Computed values

SiO2-La2O3-HfO2 glass (23.5 mol% HfO2 and 17.6 mol% La2O3, balance SiO2) | r2SCAN+rVV10 (remark: a learned potential made the glass) | ρ: 5.00 g/cm3
defect chalcopyrite ZnGa2Se4 (I-4), Zn vacancy | r2SCAN with HSE06 band edges | no-phonon line energy for electron trapping by the defect in charge state -1: 1.41 eV | relaxation energy for electron capture in charge state -1: 0.31 eV | average phonon energy ⟨ħω⟩ for electron trapping at a defect of charge -1: 23 meV | lower bound to the Huang-Rhys S factor for electron capture at a centre in charge state -1: 13.3 | classical activation energy for non-radiative electron capture by a centre of charge -1: 1.00 eV | luminescence peak if a centre of charge -1 captures an electron radiatively: 1.11 eV